Calculated properties

Formula; Symmetry; Case; Method; Remark; Density of states within about 0.2 eV of the Fermi level [states/eV per atom]
Pd2PtSn; P4/mmm; -4.5% biaxial strain in the (001) plane, other dimensions held; MS-B86bl; doubtful: the average over energy may be far from the value at the Fermi level itself, and can even change the other way; 0.280